{"formula": "Mg₃NiAg₂", "sg": "P4/mmm, no. 123", "xc": "r2SCAN", "field gradient Vzz (Ni) [×10²¹ V/m²]": -1.24, "field gradient's asymmetry (Ni)": 0.00, "quadrupole coupling size (Ni) [MHz]": 4.87, "highest NQR line (Ni) [MHz]": 2.44}